Calculated properties

TiTaCu2 in P2/m, No. 10 by PBEsol => volume of the unit cell 57.52 Å³, number of formula units Z 1